Simulation summary

formula; symmetry; measured; theory; remark; result
MnPo; P4/nmm; -; r2SCANh; -; "site magnetic moment (max.) 4.46 μB; magnetization 0.00 T; FM stabilisation energy against the most favourable competing order -215 meV per magnetic atom"
CoNSr; Cmcm; -; r²SCAN; -; "site magnetic moment (max.) 1.51 μB; magnetization 0.00 T; magnitude of the spin polarization at the Fermi level 0.00 %; FM stabilisation energy against the most favourable competing order -5 meV per magnetic atom"
O₉Ru₂Sr₃; P-1; -; r²SCAN; the magnetic order is undecided; "site magnetic moment (max.) 0.86 μB; magnetization 0.00 T"
Ge₄Mn₄NdSm; P4/mmm; -; r²SCAN; 4f moments left out; "site magnetic moment (max.) 3.62 μB; magnetization 0.00 T; magnitude of the spin polarization at the Fermi level 0.00 %; FM stabilisation energy against the most favourable competing order -75 meV per magnetic atom"
Mn2SiO4; Fd-3m; Mn2SiO4 (tephroite, Pnma): ordered moment 4.33 μB (single crystal, for Mn, 20 K, M2 site, antiferromagnetic component, in applied magnetic field, polarized neutron diffraction); r2SCAN+U; -; "site magnetic moment (max.) 4.22 μB; magnetization 0.00 T; FM stabilisation energy against the most favourable competing order -76 meV per magnetic atom"
C₂CuMnO₆; P2₁/c; -; r2SCAN+U; the magnetic order is undecided; "site magnetic moment (max.) 4.27 μB; magnetization 0.00 T; FM stabilisation energy against the most favourable competing order -15 meV per magnetic atom"
Fe4Co3Ni; Im-3m; -; PBEsol; -; "site magnetic moment (max.) 2.68 μB; magnetization 2.21 T; magnitude of the spin polarization at the Fermi level 74 %; FM stabilisation energy against the most favourable competing order 119 meV per magnetic atom"
Ba₂PdRh; R-3m; -; r²SCAN; the magnetic order is undecided; "site magnetic moment (max.) 0.65 μB; magnetization 0.05 T; magnitude of the spin polarization at the Fermi level 5 %; FM stabilisation energy against the most favourable competing order 1 meV per magnetic atom"